GGA-PBE gives orthorhombic Al3YN4 (Cmmm) ((001) biaxial strain, ε = +3%) an εs of 188.4. r²SCAN predicts that BaCa3Zr4O12 (R3) has an εs of 30.6. GGA-PBE gives K4NaCl5 (I4/m) (at 8 GPa) an εs of 4.3. GGA-PBEsol predicts that cubic K2SiF6 (Fm-3m) (-1.5% [111] uniaxial strain) has an εs of 6.0. GGA-PBEsol predicts that TiCoBi (F-43m) has an εs of 33.6.